First-principles data

PBEsol+DMFT run on Fe₂Co₃, slab model of the (0001) surface, about 10 Å thick ({111} on the underlying cubic axes) (remark: not the ground state) finished: electronic specific heat coefficient Cel/T = 86.10 mJ/(mol K²)